Calculated properties

Formula  Space group  Theory  Lowest zone-centre optic mode frequency (negative when imaginary) [cm⁻¹]
Ba4 Cl5 P1  Immm, no. 71  MACE-MPA-0 (machine-learned potential)  37.37